DFT results

Within r²SCAN+D3(BJ), LaNbS4 (P2/c) (remark: doubtful) is found to have a directional harmonic mean hole mass ⟨1/mh*⟩⁻¹ of 0.619 m0.